Computed values

Crystal, Space group, Functional, Magnetic moment [μ_B/atom]
CoAmO₃, "C2/m, no. 12", r2SCAN+U, 1.2